crystal	space group	theory	result
Ba8BiSb3I4	R-3m	r2SCAN+rVV10	electrons per atom (filled shells, Sb 5s) 1.8; band centre from the valence band top (filled shells, Sb 5s) -7.33 eV; electrons per atom (filled shells, Sb 5p) 5.0; band centre from the valence band top (filled shells, Sb 5p) -0.49 eV; electrons per atom (filled shells, I 5p) 5.7; band centre from the valence band top (filled shells, I 5p) -3.79 eV
RbY3F10	Fm-3m	r2SCAN	electrons per atom (filled shells, Rb 4p) 6.0; band centre from the valence band top (filled shells, Rb 4p) -6.26 eV; electrons per atom (filled shells, Y 4d) 0.9; band centre from the valence band top (filled shells, Y 4d) -2.16 eV; electrons per atom (filled shells, F 2p) 5.6; band centre from the valence band top (filled shells, F 2p) -1.34 eV
FrAmF6	R-3	r2SCAN	electrons per atom (filled shells, Am 6d) 1.2; band centre from the valence band top (filled shells, Am 6d) -3.25 eV; electrons per atom (filled shells, Am 5f) 5.6; band centre from the valence band top (filled shells, Am 5f) -1.12 eV; electrons per atom (filled shells, F 2p) 5.4; band centre from the valence band top (filled shells, F 2p) -2.38 eV
antifluorite dipotassium hexabromoplatinate	-	r2SCAN+rVV10	electrons per atom (filled shells, K 3p) 6.0; band centre from the valence band top (filled shells, K 3p) -12.32 eV; electrons per atom (filled shells, Pt 5d) 8.3; band centre from the valence band top (filled shells, Pt 5d) -3.42 eV; electrons per atom (filled shells, Br 4p) 5.4; band centre from the valence band top (filled shells, Br 4p) -1.68 eV
WRh6Pt2	C2/m	r2SCAN	electrons per atom (filled shells, W 5d) 4.7; band centre from the Fermi level (filled shells, W 5d) -3.55 eV; electrons per atom (filled shells, Rh 4d) 8.2; band centre from the Fermi level (filled shells, Rh 4d) -2.97 eV; electrons per atom (filled shells, Pt 5d) 8.8; band centre from the Fermi level (filled shells, Pt 5d) -4.10 eV
Pt4GeSi	P4/mmm	r2SCAN	electrons per atom (filled shells, Si 3p) 2.8; band centre from the Fermi level (filled shells, Si 3p) -5.63 eV
SrLiCsBr4	P21/m	r2SCAN+rVV10	electrons per atom (filled shells, Cs 5p) 6.0; band centre from the valence band top (filled shells, Cs 5p) -6.66 eV; electrons per atom (filled shells, Br 4p) 5.8; band centre from the valence band top (filled shells, Br 4p) -1.17 eV
Fe2La2P2N	C2/m	r2SCAN	electrons per atom (filled shells, La 5d) 2.0; band centre from the Fermi level (filled shells, La 5d) -3.19 eV; electrons per atom (filled shells, La 4f) 0.2; band centre from the Fermi level (filled shells, La 4f) -2.38 eV; electrons per atom (filled shells, Fe 3d) 6.6; band centre from the Fermi level (filled shells, Fe 3d) -3.21 eV
MnMgAs2O7	P21/c	r2SCAN+U	electrons per atom (filled shells, O 2p) 5.1; band centre from the valence band top (filled shells, O 2p) -3.76 eV
C2H18N18	P-1	r2SCAN+rVV10	electrons per atom (filled shells, C 2p) 2.1; band centre from the valence band top (filled shells, C 2p) -5.81 eV; electrons per atom (filled shells, H 1s) 0.5; band centre from the valence band top (filled shells, H 1s) -6.32 eV; electrons per atom (filled shells, N 2p) 3.5; band centre from the valence band top (filled shells, N 2p) -4.31 eV
C12H12Br4O2	C2/c	r2SCAN+rVV10	electrons per atom (filled shells, Br 4p) 5.0; band centre from the valence band top (filled shells, Br 4p) -2.22 eV
Pt4PdZr	C2/m	r2SCAN	electrons per atom (filled shells, Zr 4d) 2.8; band centre from the Fermi level (filled shells, Zr 4d) -3.47 eV; electrons per atom (filled shells, Pd 4d) 9.2; band centre from the Fermi level (filled shells, Pd 4d) -3.21 eV; electrons per atom (filled shells, Pt 5d) 9.0; band centre from the Fermi level (filled shells, Pt 5d) -3.24 eV